monoclinic Y2HgF7 (C2/m, monoclinic) by GGA-PBE -> theoretical density 6.02 g/cm³, energy relative to competing phases 49 meV/atom, atomization energy per atom 5.15 eV atom⁻¹
trigonal SbSI (P3m1, trigonal) by r2SCAN+D4 -> theoretical density 4.97 g/cm³; vs lab value: SbSI (phase not stated): density 5250 kg/m³ (273 K)
triclinic Fe5Cl14 (P-1, triclinic) by r2SCAN+rVV10 -> theoretical density 3.03 g/cm³, energy relative to competing phases 5 meV/atom, atomization energy per atom 3.41 eV atom⁻¹
trigonal CsRhPd2Sb2 (P-3m1, trigonal) by GGA-PBEsol -> theoretical density 7.75 g/cm³, Fermi-level density of states 0.35 per eV per atom
trigonal Rb2TiF6 (P-3m1, trigonal) by r2SCAN+rVV10 -> theoretical density 3.97 g/cm³, energy relative to competing phases -62 meV/atom, atomization energy per atom 4.91 eV atom⁻¹; vs lab value: density 3.6 g/cm³
half-Heusler YNiSb by r²SCAN -> theoretical density 7.05 g/cm³, energy relative to competing phases -57 meV/atom, atomization energy per atom 4.76 eV atom⁻¹
ThOsP (I41md) by r²SCAN -> theoretical density 12.51 g/cm³, energy relative to competing phases 200 meV/atom, atomization energy per atom 6.78 eV atom⁻¹, Fermi-level density of states 0.75 per eV per atom
rhombohedral ScAsO3 (R3m, rhombohedral) by r²SCAN -> theoretical density 3.84 g/cm³, energy relative to competing phases 26 meV/atom
kotulskite (PdTe) (P63/mmc, hexagonal) by rev-vdW-DF2 -> theoretical density 8.95 g/cm³, Fermi-level density of states 0.52 per eV per atom; vs lab value: density 9.18 g/cm³ (kotulskite, nickeline type)
KInSe2 (R-3m) by r2SCAN+rVV10 -> theoretical density 4.82 g/cm³, energy relative to competing phases 45 meV/atom, atomization energy per atom 3.31 eV atom⁻¹
monoclinic Lu2NpSc2Pt5 (P21/m, monoclinic) by r²SCAN -> theoretical density 13.50 g/cm³, energy relative to competing phases 14 meV/atom, atomization energy per atom 6.23 eV atom⁻¹, Fermi-level density of states 0.55 per eV per atom
Heusler Mn2VAl by GGA-PBEsol -> theoretical density 6.59 g/cm³, Fermi-level density of states 0.72 per eV per atom
rhombohedral KAuCd4As2 (R-3m, rhombohedral) by GGA-PBE -> theoretical density 6.36 g/cm³, energy relative to competing phases -9 meV/atom, atomization energy per atom 1.88 eV atom⁻¹, Fermi-level density of states 0.12 per eV per atom
URhPtSi2 (P4/nmm) by r²SCAN -> theoretical density 11.54 g/cm³, energy relative to competing phases -14 meV/atom, atomization energy per atom 6.17 eV atom⁻¹, Fermi-level density of states 0.40 per eV per atom
cubic Li4Rh7As6 (Im-3m, cubic) by GGA-PBE -> theoretical density 7.71 g/cm³, atomization energy per atom 4.38 eV atom⁻¹, Fermi-level density of states 0.31 per eV per atom
Li2BeSiS4 (Pmn21) by r²SCAN -> theoretical density 2.09 g/cm³, energy relative to competing phases 27 meV/atom, atomization energy per atom 4.13 eV atom⁻¹
CoMo(OH)6 (P21) by r2SCAN+U+rVV10 -> theoretical density 3.64 g/cm³, energy relative to competing phases 48 meV/atom
rhombohedral B2C2O7 (R32, rhombohedral) by r²SCAN -> theoretical density 2.38 g/cm³, energy relative to competing phases 95 meV/atom, atomization energy per atom 6.12 eV atom⁻¹
SrCuSF (P4/nmm) by r²SCAN -> theoretical density 5.01 g/cm³, energy relative to competing phases -17 meV/atom, atomization energy per atom 4.69 eV atom⁻¹
orthorhombic NaTlSeS2 (Cmc21, orthorhombic) by r2SCAN+rVV10 -> theoretical density 5.04 g/cm³, energy relative to competing phases 52 meV/atom, atomization energy per atom 2.99 eV atom⁻¹
hexagonal YZnSi (P63/mmc, hexagonal) by r²SCAN -> theoretical density 5.17 g/cm³, atomization energy per atom 4.15 eV atom⁻¹, Fermi-level density of states 0.38 per eV per atom
tetragonal CaAu2F12 (P-4m2, tetragonal) by r2SCAN+rVV10 -> theoretical density 4.70 g/cm³, energy relative to competing phases 34 meV/atom, atomization energy per atom 3.03 eV atom⁻¹
orthorhombic NbWSi4 (Cmmm, orthorhombic) by GGA-PBEsol -> theoretical density 7.761 g/cm³, average nearest-neighbour interatomic distance 2.642 Å, lattice constant a 4.566 Å, b-axis length 7.987 Å, c 4.566 Å, mean Nb-site bond distance (CN = 10) 2.646 Å
cubic Li6NiCl8 (Fm-3m, cubic) by r2SCAN+U -> theoretical density 2.40 g/cm³, energy relative to competing phases -1 meV/atom
orthorhombic K2AgTaSe4 (Fddd, orthorhombic) by r2SCAN+rVV10 -> theoretical density 4.66 g/cm³, atomization energy per atom 4.04 eV atom⁻¹
rhombohedral Ru2B9N9 (R3m, rhombohedral) by r²SCAN -> theoretical density 5.23 g/cm³, energy relative to competing phases 194 meV/atom, atomization energy per atom 6.62 eV atom⁻¹, Fermi-level density of states 0.14 per eV per atom
orthorhombic Ba2Si2HF (Amm2, orthorhombic) by r²SCAN -> theoretical density 4.05 g/cm³, energy relative to competing phases 101 meV/atom, atomization energy per atom 4.10 eV atom⁻¹, Fermi-level density of states 0.30 per eV per atom
orthorhombic AlSbSe3 (Cmc21, orthorhombic) by r2SCAN+rVV10 -> theoretical density 4.65 g/cm³, energy relative to competing phases 32 meV/atom, atomization energy per atom 3.54 eV atom⁻¹
tetragonal GdRu2Ge2 (I4/mmm, tetragonal) by r²SCAN -> theoretical density 9.41 g/cm³, energy relative to competing phases -99 meV/atom, atomization energy per atom 5.56 eV atom⁻¹, Fermi-level density of states 0.48 per eV per atom
orthorhombic La2MgBeO5 (Imma, orthorhombic) by r²SCAN -> theoretical density 5.99 g/cm³, energy relative to competing phases 46 meV/atom, atomization energy per atom 6.39 eV atom⁻¹
LiFeO2 (C2/c) by r²SCAN -> theoretical density 4.41 g/cm³, atomization energy per atom 4.87 eV atom⁻¹; vs lab value: LiFeO2 (cubic, Fm-3m): density 4.368 g/cm³ (single crystal)
hexagonal TbCd2 (P6/mmm, hexagonal) by GGA-PBE -> theoretical density 8.57 g/cm³, energy relative to competing phases -27 meV/atom, Fermi-level density of states 0.72 per eV per atom